## La$_8$IrIn$_2$ (space group No. 12)
r²SCAN results
energy above hull: 30 meV/atom
cohesive energy: 4.39 eV/atom
states at Fermi level: 0.95 per eV per atom
unenhanced Sommerfeld coefficient: 24.5 mJ/(mol K²)
density: 7.28 g/cm³
formation energy with spin-orbit coupling: -0.449 eV/atom

## Ir7Ni2 (space group P-31m)
PBEsol+DMFT results
electronic heat capacity coefficient γ: 27.756 mJ/(mol K²)

## NiPt6In (space group P4/mmm)
PBEsol+DMFT results
electronic heat capacity coefficient γ: 19.424 mJ/(mol K²)

## HoPtAs (space group No. 194)
r²SCAN results
remark: 4f levels left out
energy above hull: 0.0 meV/atom
states at Fermi level: 0.21 per eV per atom
unenhanced Sommerfeld coefficient: 1.50 mJ/(mol K²)
density: 12.16 g/cm³
formation energy with spin-orbit coupling: -1.358 eV/atom

## La$_2$Pd$_3$ZnAs$_4$ (space group No. 115)
r²SCAN results
energy above hull: 84 meV/atom
cohesive energy: 4.24 eV/atom
states at Fermi level: 0.41 per eV per atom
unenhanced Sommerfeld coefficient: 9.6 mJ/(mol K²)
density: 8.04 g/cm³

## ReNi$_2$ (space group No. 63)
PBEsol+DMFT results
electronic heat capacity coefficient γ: 5.283 mJ/(mol K²)

## CaPdCuAl (space group R3m)
r²SCAN results
energy above hull: 53 meV/atom
cohesive energy: 3.95 eV/atom
states at Fermi level: 0.48 per eV per atom
unenhanced Sommerfeld coefficient: 4.56 mJ/(mol K²)
density: 4.93 g/cm³

## W$_2$MoS$_2$Se$_2$Te$_2$ (space group No. 156)
PBEsol+DMFT results
electronic heat capacity coefficient γ: 1.152 mJ/(mol K²)